With r2SCAN with spin–orbit coupling, we obtain for CuC2N3 [Cmcm] a VB split-off energy of 0.083 eV, a valence-band spin splitting Δ$_v$ of 0.00 meV, a valence-band spin-splitting coefficient α of 0.00 eV Å, a SOC-induced conduction-band spin splitting of 0.00 meV and a spin-splitting strength α in the conduction band of 0.00 eV Å.
Calculations on Cs$_3$AgMn$_2$Br$_8$ [No. 164] with r2SCAN+U+rVV10 yield a maximum local spin magnetic moment μ$_{spin}$ within a sphere of 4.36 μ_B.
Calculations on Li2C6H2O4·2H2O [C2/m] with r2SCAN, of the electrons alone, at long wavelengths yield an optical anisotropy Δn of 0.097 and a refr. index of 1.754.
With r2SCAN+rVV10, we obtain for CaLaI$_5$ [No. 63] a net magnetization of 0.0 μ_B/atom.
Calculations on goslarite (ZnSO$_4$·7H$_2$O) with vdW-DF3-opt2 yield a formation energy from the elements of -1.2 eV per atom. Experiment gives it a formation enthalpy of -3077 kJ/mol for ZnSO4(H2O)7 (orthorhombic).
Calculations on Mg$_\text{Ti}$–H$_\text{i}$ in anatase TiO$_2$ with DFT-HSE06 (remark: the host may rearrange around Mg_Ti–H_i(+2); the host may rearrange around Mg_Ti(+1)) yield a binding energy (energy cost of separating the pair) for Mg$_\text{Ti}$[+1] + H$_\text{i}$[+1] -> (Mg$_\text{Ti}$–H$_\text{i}$)[+2] of 0.16 eV.
With DFT-HSE06, we obtain for Rb$_3$Pu$_2$HfS$_6$ [No. 12] a computed bandgap energy of 0.0 eV.
With DFT-r2SCAN, we obtain for Nb$_2$Ir$_2$GaSb [No. 122] (300 K) a third-order force as a percentage of the second-order force for classical thermal displacements of 12, a Γ$_{4ph}$ as a percentage of Γ$_{total}$ for heat-carrying phonons of 4 and a percentage of lattice thermal conductivity from wave-like tunnelling of 2.